Computed values

formula  symmetry  theory  result  observed
Ti  Fd-3m  PBEsol+DMFT  electronic heat capacity coefficient γ 19.39 mJ/(mol K²)  Ti (P63/mmc): Sommerfeld coefficient = 3.3 mJ/(mol K²) (low temperature)
Ca2Y2Zn3  R-3m  DFT-r2SCAN  energy above hull 76 meV/atom; cohesive energy 2.63 eV/atom; states at Fermi level 0.46 per eV per atom; unenhanced Sommerfeld coefficient 7.56 mJ/(mol K²); density 4.12 g/cm³  -
Ir$_{3}$Sr$_{3}$Si$_{2}$  #62  DFT-r2SCAN  energy above hull 55 meV/atom; cohesive energy 5.16 eV/atom; states at Fermi level 0.43 per eV per atom; unenhanced Sommerfeld coefficient 8.08 mJ/(mol K²); density 8.49 g/cm³; formation energy with spin-orbit coupling -0.626 eV/atom  -
CoGa3  P42/mnm  DFT-r2SCAN  superconducting gap 0.047 meV; London penetration depth 94 nm; coherence length 1400 nm; Sommerfeld coefficient with phonon enhancement 2.6 mJ/(K² mol of formula units); states of both spins at Fermi level 0.19 per eV per atom; plasma energy 2.5 eV  Sommerfeld coefficient = 2.5 mJ/(mol K²) (tetragonal)